[MS2] Lu6Al2CO (P4/mmm), 1/1 superlattice: density of electronic states g(E) within roughly 0.4 eV on either side of the Fermi level = 0.466 states/eV per atom
[r2SCAN] Mg6ZnBi (Amm2): N(EF) including spin-orbit coupling = 0.41 per eV per atom
[r2SCAN] cubic spinel zinc aluminum sulfide, (100) surface (remark: may be polar): surface energy γ = 0.87 J/m^2
[r2SCAN+rVV10 shifted to the HSE06 gap] KNb2PS10 (Pca2_1): long-wavelength limit of the optical refractive index n∞ = 2.45, high-frequency dielectric constant ε∞ = 6.01, real refractive index (589 nm) = 2.62, long-wavelength refractive-index anisotropy = 0.242, birefringence (λ = 589 nm) = 0.365, direct absorption onset at α = 1 μm⁻¹ = 2.45 eV
[r2SCAN] KH2C10O8S4 (P-1): C45 = 3.2 GPa, C46 = -1.1 GPa, C56 = -0.6 GPa
[r2SCAN+rVV10] C10H12N4OS (P-1): electron effective mass m* = 4.70 mₑ
[r2SCAN+U] NiIn2TiO6 (R3): average spin moment per Ni atom including induced moments = 2 μ_B
[B1WC] ordered Sn0.25Si0.75 (R3m): theoretical Eg = 0.82 eV
[r2SCAN] Mo (Im-3m), dilute Fe solute (remark: it replaces Mo): E_sol relative to the pure solute element = 0.57 eV, solution energy referenced to the solute chemical potential at saturation = 0.57 eV, change in volume on solute incorporation = -2.9 Å³ per solute atom, solute magnetic moment = 3.0 μ_B
[r2SCAN+rVV10 with HSE06 band edges] Al4SnSe7 (Pc), interstitial Al (remark: further charges may be stable): triple donor level (+3/+2) above Ev = 0.78 eV, triple donor level (+3/+2) below Ec = 2.44 eV, double donor level (+2/+1) above Ev = 1.04 eV, double donor level (+2/+1) below Ec = 2.17 eV, transition level (+1/-1) above Ev = 2.51 eV, transition level (+1/-1) below Ec = 0.70 eV
[r2SCAN] YSc3Rh2 (Pmc2_1): wavelength of the dip in R(λ) = 560 nm, minimum reflectance of the dip = 45 %
[HSE06] Zn2FeSbO6 (P2_1/m): theoretical direct gap Eg^dir = 3.51 eV, theoretical Eg (with SOC) = 3.42 eV